Formula; Space group; Functional; Unit-cell volume (12 atoms) [Å³]
NiPt3Al8; Pm-3m; DFT-r2SCAN; 199.2